CaInSb (space group R3m)
functional: DFT-PBEsol
volume of the conventional unit cell (hexagonal axes): 274.2 Å³
number of formula units Z: 3

BaSrC4 (space group P-1)
functional: DFT-r2SCAN
volume of the conventional unit cell (12 atoms): 255.1 Å³
volume per atom: 21.26 Å³

Ca3Hf3Si2C2 (space group P-4m2)
functional: DFT-r2SCAN
volume of the conventional unit cell (10 atoms): 193.8 Å³

Ca2HgNSb (space group P4/mmm)
functional: vdW-DF3-opt2
volume of the conventional unit cell: 107.9 Å³
number of formula units Z: 1
volume per atom: 21.59 Å³

HfGe2 (space group Fddd)
functional: PET-OMat-S (machine-learned potential)
volume of the conventional unit cell: 430.6 Å³
number of atoms in the cell: 24

AlGe (space group Cm)
functional: DFT-r2SCAN
volume of the conventional unit cell: 166.6 Å³
number of atoms in the cell: 8

Cu2Ga4AsPSe4 (space group C222)
functional: DFT-PBEsol
volume of the conventional unit cell (24 atoms): 514.2 Å³
volume per atom: 21.42 Å³

Sr2ZnTeO6 (space group C2/m)
functional: DFT-HSE06
volume of the conventional unit cell (20 atoms): 251.6 Å³
volume per atom: 12.58 Å³

LuSi (space group Cmcm)
functional: r2SCAN+D4
volume of the conventional unit cell (Z = 4): 157.4 Å³

Hg5S2Se3 (space group I-4m2)
functional: DFT-PBEsol
volume of the conventional unit cell: 548.1 Å³
number of atoms in the cell: 20
volume per atom: 27.41 Å³

BaNiRhP2 (space group I-4m2)
functional: r2SCAN+rVV10
volume of the conventional unit cell: 190.0 Å³
number of formula units Z: 2

AgAuAl (space group Amm2)
functional: PET-OMat-S (machine-learned potential)
volume of the conventional unit cell: 403.0 Å³
number of atoms in the cell: 24